Simulation summary

Ti4SiC2S (space group P-6m2) | PBEsol+DMFT | Sommerfeld coefficient: 8.112 mJ/(mol K²)
ZrV2Ga4 (space group I4/mmm), (101) surface, 4.0 Å film | PBEsol+DMFT | Sommerfeld coefficient: 38.451 mJ/(mol K²)
NiP (nickel monophosphide) (space group Cmcm), on the lattice of MoP | PBEsol+DMFT | Sommerfeld coefficient: 2.736 mJ/(mol K²)
Cr3Si-type Ti3Pt | PBEsol+DMFT | Sommerfeld coefficient: 16.264 mJ/(mol K²)
Mg2Cr2O7 (space group C2/m) | PBEsol+DMFT | Sommerfeld coefficient: 72.28 mJ/(mol K²)
MnRu4Ir (space group Pm) | PBEsol+DMFT | Sommerfeld coefficient: 32.094 mJ/(mol K²)
Ca2FeCo3Si2P2 (space group C2) | PBEsol+DMFT | Sommerfeld coefficient: 17.86 mJ/(mol K²)
RhAl5 (space group P-62m) | PBEsol+DMFT | Sommerfeld coefficient: 8.238 mJ/(mol K²)
B2 CoGa (space group Pm-3m) | PBEsol+DMFT | Sommerfeld coefficient: 3.728 mJ/(mol K²)
Ba2CuO3 (space group Immm), -1% uniaxial strain along [001] | PBEsol+DMFT | Sommerfeld coefficient: 1.956 mJ/(mol K²)
TiWC (space group P31m) | PBEsol+DMFT | Sommerfeld coefficient: 3.771 mJ/(mol K²)
ordered Ta0.5Nb0.5P (space group Pmm2), -1.5% biaxial strain in the (010) plane | PBEsol+DMFT | Sommerfeld coefficient: 0.258 mJ/(mol K²)
CaTiPt2Ga (space group I-4m2) | PBEsol+DMFT | Sommerfeld coefficient: 11.935 mJ/(mol K²)
Sc2Co3Pt (space group R-3m) | PBEsol+DMFT | Sommerfeld coefficient: 26.532 mJ/(mol K²)
NiSi2 (nickel disilicide) (space group C2/m), on the lattice of PtSi2 | PBEsol+DMFT | Sommerfeld coefficient: 2.424 mJ/(mol K²)
AuNiP (space group P4/nmm), on the lattice of RhNiP | PBEsol+DMFT | Sommerfeld coefficient: 4.023 mJ/(mol K²)
ScCu3O6 (space group Cmmm), -1.5% uniaxial strain along [010] | PBEsol+DMFT | Sommerfeld coefficient: 26.62 mJ/(mol K²)
WCo2Ni (space group P4/mmm), on the lattice of TiCo2Ni | PBEsol+DMFT | Sommerfeld coefficient: 4.400 mJ/(mol K²)
Ru2Co2Ni (space group P2/m), -3% biaxial strain in the (001) plane | PBEsol+DMFT | Sommerfeld coefficient: 55.05 mJ/(mol K²)
Ir2RhCo4Ni (space group P4/mmm) | PBEsol+DMFT | Sommerfeld coefficient: 49.704 mJ/(mol K²)
Cr3Co (space group Immm) | PBEsol+DMFT | Sommerfeld coefficient: 24.776 mJ/(mol K²)
ordered Mo0.5W0.5B2 (space group R3m), 1 + 1 superlattice | PBEsol+DMFT | Sommerfeld coefficient: 2.340 mJ/(mol K²)
TiTaSn, (001) film, about 7 Å thick, with Sb for the outermost Sn | PBEsol+DMFT | Sommerfeld coefficient: 5.955 mJ/(mol K²)
Cr4CP3 (space group C2) | PBEsol+DMFT | Sommerfeld coefficient: 18.040 mJ/(mol K²)
Co2NiSi3P6 (space group C2), -1.2% biaxial strain in the (010) plane | PBEsol+DMFT | Sommerfeld coefficient: 16.26 mJ/(mol K²)
Sr2IrO3, (100) film, about 7 Å thick (on the ordered crystal's own axes), with Rh for the outermost Ir | PBEsol+DMFT | Sommerfeld coefficient: 3.732 mJ/(mol K²)
Ni2AsSe2 (space group P63/mmc), sheet, 4 layers | PBEsol+DMFT | Sommerfeld coefficient: 7.200 mJ/(mol K²)
ScHfCoZn(1 1 0) surface (space group P4mm), 4.5 Å film | PBEsol+DMFT | Sommerfeld coefficient: 7.708 mJ/(mol K²)
Cr8N(1 0 0) surface (space group P42/mnm), 4.1 Å film | PBEsol+DMFT | Sommerfeld coefficient: 34.065 mJ/(mol K²)
TaFeGe (space group Pnma), (010) surface, 5.7 Å film | PBEsol+DMFT | Sommerfeld coefficient: 7.161 mJ/(mol K²)
CuAg2N (space group C2/m) | PBEsol+DMFT | Sommerfeld coefficient: 1.712 mJ/(mol K²)
V6Zn2N (space group P4/mmm) | PBEsol+DMFT | Sommerfeld coefficient: 28.350 mJ/(mol K²)